{"formula": "hexagonal Hf4AuZnN2", "sg": "P-6m2, No. 187", "xc": "r²SCAN", "unit-cell volume [Å³]": 125.5, "number of formula units Z": 1}
{"formula": "InAlPAs", "sg": "P3m1", "xc": "PET-OMAD-S+D3(BJ) (machine-learned potential)", "volume of the unit cell (4 atoms) [Å³]": 93.50, "volume per atom [Å³]": 23.37}